When Ba (Im-3m) is measured, the density is 3.58 g/cm³ (bcc). We ran r²SCAN on barium metal [Im-3m] and found that its theoretical density is 3.51 g/cm^3.